Mg4W2O9 in C2/c
functional: r2SCAN+U
saturation magnetisation μ_0M_s: 0.15 T

Yb2Pd3AuSi4 in P-4m2
functional: r2SCAN meta-GGA
number of electrons in occupied 5d states per Au atom: 9.5
occupied Au 5d band centre relative to E_F: -5.78 eV
number of electrons in occupied 3p states per Si atom: 2.9
occupied Si 3p band centre relative to E_F: -3.71 eV

Bi₂SnTe₄ in R3̄m, no. 166
functional: r2SCAN+rVV10
ΔE_hull: 0.0 meV per atom
crystal binding energy relative to isolated atoms: 2.93 eV atom⁻¹
density: 7.29 g/cm³
ΔE_f with SOC: -0.219 eV atom⁻¹
experimental value: density 7.49 g/cm³ (trigonal, calculated from lattice parameters), formation enthalpy -170.5 kJ/mol, or -0.2524 eV/atom (298 K, EMF)

ordered Sr₀.₂₅Ca₀.₇₅Te₀.₇₅S₀.₂₅ in Amm2, no. 38
functional: r2SCAN meta-GGA
density: 4.134 g/cm³
average distance from each atom to its closest neighbor: 3.077 angstrom
unit-cell parameter a: 4.436 angstrom
cell length b: 12.66 angstrom
length of lattice vector c: 8.908 angstrom
average distance d_avg from S to the 6 nearest atoms: 3.047 angstrom

LiBiGe₃Te₅ in R3m, no. 160
functional: r2SCAN+rVV10
Ge–Te nearest-neighbor distance: 2.85 angstrom
Li–Te nearest-neighbor distance: 2.91 angstrom
Bi–Te nearest-neighbor distance: 3.09 angstrom

Ag0.75Cu1.25CdGeS4 in Pmn21, random alloy
functional: r2SCAN meta-GGA
average volume per atom: 20.9 Å3/atom

Y₂Ni₆B, (111)-oriented film, about 9 Å thick, orientation given in the ordered crystal's axes, with lanthanum in place of the outermost yttrium
functional: r2SCAN meta-GGA
density of states N(E) averaged over approximately E_F ± 0.2 eV: 0.547 states/eV per atom

Y4Co4InGa in C2
functional: DFT (PBEsol)
excess enthalpy over a mechanical mixture of C2/c Y₂Co₂Ga and C2/c Y₂Co₂In: 4.146 meV per atom
Poisson's ratio ν_H in the Hill approximation: 0.326
longitudinal wave speed c_L in a polycrystal: 4.639 km/s
isotropic aggregate V_S: 2.359 km/s
Debye characteristic temperature from elastic data: 298.1 K

TiIr in Pmma, no. 51
functional: v2-sregTM
density of states N(E) averaged over approximately E_F ± 0.2 eV: 0.813 states/eV per atom
mean carrier speed at the Fermi energy: 4.149 10⁵ m/s

CdTi(SO₄)₃ in R3c, no. 161
functional: r2SCAN meta-GGA
average volume per atom: 13.8 Å3/atom

HoAsO4 in I41/amd, As on Ho's site
functional: r2SCAN with HSE06 band edges
remark: further charges may be stable
E_ZPL (electron capture, initial charge +1): 4.96 eV
Franck–Condon shift for electron capture at charge +1: 0.78 eV
average phonon energy ⟨ħω⟩ for electron trapping at a defect of charge +1: 76 meV
lower-bound estimate of the Huang–Rhys parameter S for electron trapping in charge state +1: 10.4
classical barrier for nonradiative electron capture in the +1 charge state: 5.55 eV
vertical emission energy for radiative electron capture by the +1 state: 4.18 eV

SrCo₃Ge₂ in P6/mmm, no. 191
functional: HSE06 hybrid DFT
density of states N(E) averaged over approximately E_F ± 0.4 eV: 0.332 states/eV per atom

PaOTeBr in R3m
functional: r2SCAN+rVV10 shifted to the HSE06 gap
refractive index perpendicular to the c axis at 589 nm: 3.26
refractive index n_c at 589 nm: 3.76

La₂MgAg₃Sn₄ in P4̄m2, no. 115
functional: r2SCAN meta-GGA
400–700 nm absorption cross section per volume of a sphere in water in the small-particle limit: 14 μm²/μm³
700–1350 nm absorption cross section per volume of a sphere in water in the small-particle limit: 5.4 μm²/μm³

SrLaON in R3m, at 600 K
functional: r2SCAN meta-GGA
κ_L along a in a single 100 nm grain: 2.6 W/mK
intragrain lattice thermal conductivity along b for a grain size of 100 nm: 2.6 W/mK
phonon thermal conductivity in the c direction inside one 100 nm grain: 1.7 W/mK

LaGdN2 in R-3m
functional: r2SCAN meta-GGA
largest sphere-integrated spin magnetic moment: 6.93 μB

SrCa₆O(PO₄)₄ in R3̄m, no. 166
functional: r2SCAN meta-GGA
B/G: 2.10
longitudinal wave velocity: 6.97 km/s
shear-wave speed c_s: 3.76 km/s
mean sound speed: 4.20 km/s
θ_Debye: 535 K
κ_L,min: 1.5 W/mK

AgInSeS in I2₁2₁2₁, no. 24
functional: SOGGA
average volume per atom: 25.1 Å3/atom

Y₄Ti₃GeO₁₄ in R3̄m, no. 166, Ti_Ge center
functional: r2SCAN with HSE06 band edges
remark: further charges may be stable
transition level ε(+3/0) measured from the VBM: 0.77 eV
transition level ε(+3/0) measured down from the CBM: 3.72 eV

InSnCu₂ in P3̄m1, no. 164, P3̄m1-ordered, unlike-pair fraction 25%
functional: DFT-LDA
enthalpy of formation: -0.02 eV atom⁻¹

ordered Sr₀.₅Ca₀.₅BiO₃ in R3, no. 146
functional: r2SCAN+D3(BJ)-ATM
orientationally averaged effective hole mass (harmonic average): 2.451 mₑ
maximum zone-centre vibrational frequency of the computational cell: 619.7 cm-1
excess enthalpy over a mechanical mixture of R3 CaBiO₃ and R3 SrBiO₃: -21.95 meV per atom

YSiS in P3m1, no. 156, wavelength: 633, thickness: 10
functional: r2SCAN meta-GGA
CIELAB a*: 25
CIE 1976 colour parameter b*: -16
C* value in CIELAB colour space: 29
flat-surface solar absorptance: 44 %
luminous transmittance in daylight (10 nm film): 81 %
width of the spectral range with hyperbolic behavior: 0.00 eV

Y(CN₂)F in P2₁/m, no. 11, N_F center
functional: r2SCAN with HSE06 band edges
ZPL (h⁺ capture at q = -1): 2.42 eV

Y₆SnP₂Se₃ in C2/m, no. 12
functional: r2SCAN meta-GGA
EFG V_zz (Sn): 1.91 ×10²¹ V/m²
asymmetry parameter of the electric field gradient at Sn: 0.66
EFG V_zz (P): 0.59 ×10²¹ V/m²
asymmetry parameter of the electric field gradient at P: 0.88